Formula & Symmetry & Theory & Volume of the conventional unit cell (Z = 2) [Å³] & Volume per atom [Å³] \\
\hline
Ti6Ir2N & C2/m & r2SCAN meta-GGA & 268.2 & 14.90 \\